Formula & Symmetry & System & Functional & Ir Mössbauer isomer shift with respect to iridium metal [mm/s] \\
\hline
Ta5W4Ir & P4/mmm & 193Ir Mössbauer spectrum & r2SCAN meta-GGA & 1.39 \\
ordered La3IrSe0.5S1.5 & C2/m & Mössbauer signal from 193Ir nuclei & r²SCAN+rVV10 & 3.83 \\